Calculations on LN-type zinc metastannate (+2.25% [0001] uniaxial strain) with PBEsol yield an E(ε) − E(0) of 3.280 meV per atom and a uniaxial normal stress (compression negative) of 4.184 GPa.
Calculations on monoclinic CdInGaSe2Te2 (space group C2, #5) (-1.2% [001] uniaxial strain) with r2SCAN+SOC yield an E(ε) − E(0) of 0.399 meV per atom and a uniaxial normal stress (compression negative) of -0.333 GPa.
With SevenNet-0 (machine-learned potential), we obtain for rhombohedral In2Al3As2Sb3 (space group R3m, #160) (ε_biax = -3% in the (0001) plane) an E(ε) − E(0) of 13.76 meV per atom and a ⟨σ∥⟩ (tension positive) of -2.575 GPa.
Calculations on MgHg3S2Se2 (space group R3m) (-1% biaxial strain in the (0001) plane) with LDA yield an E(ε) − E(0) of 1.616 meV per atom and a ⟨σ∥⟩ (tension positive) of -0.970 GPa.
Calculations on tetragonal W-Pd-Ag compound WPd2Ag (space group P4/mmm, #123) (ε_biax = -0.75% in the (001) plane) with MACE-MPA-0 (machine-learned potential) yield an E(ε) − E(0) of 1.477 meV per atom and a ⟨σ∥⟩ (tension positive) of -1.992 GPa.
Calculations on PdRuF6 (space group R-3) (+1% biaxial strain in the (0001) plane) with SevenNet-0 (machine-learned potential) yield an E(ε) − E(0) of 0.108 meV per atom and a ⟨σ∥⟩ (tension positive) of 0.124 GPa.
With SevenNet-0 (machine-learned potential), we obtain for cubic Ba2ZnSeO6 (space group Fm-3m, #225) (+2.4% [001] uniaxial strain) an E(ε) − E(0) of -2.386 meV per atom and a uniaxial normal stress (compression negative) of -0.889 GPa.
With MACE-MPA-0 (machine-learned potential), we obtain for rhombohedral SrZrN2 (strontium zirconium nitride) (space group R-3m, #166) (ε_biax = +2.4% in the (0001) plane) an E(ε) − E(0) of 17.52 meV per atom and a ⟨σ∥⟩ (tension positive) of 7.553 GPa.
Calculations on monoclinic hafnium oxide (space group P2_1/c, #14) (strained +1.5% in shear between [100] and [010]) with r2SCAN yield an E(ε) − E(0) of 1.150 meV per atom and a σ_shear of 2.128 GPa.
With SevenNet-l3i5 (machine-learned potential), we obtain for monoclinic Cs2SrPb2Se4 (cesium strontium lead selenide) (space group C2/m, #12) (ε_biax = -1% in the (001) plane) an E(ε) − E(0) of 0.799 meV per atom and a ⟨σ∥⟩ (tension positive) of -0.335 GPa.
With GFN1-xTB (tight binding), we obtain for tetragonal InGa2P2As (space group I-4m2, #119) (ε_biax = +1.2% in the (001) plane) an E(ε) − E(0) of 1.881 meV per atom and a ⟨σ∥⟩ (tension positive) of 1.052 GPa.
With r2SCAN, we obtain for Rb2K3AgO2Te (space group Pmm2) (+2% biaxial strain in the (100) plane) an E(ε) − E(0) of 3.932 meV per atom and a ⟨σ∥⟩ (tension positive) of 0.951 GPa.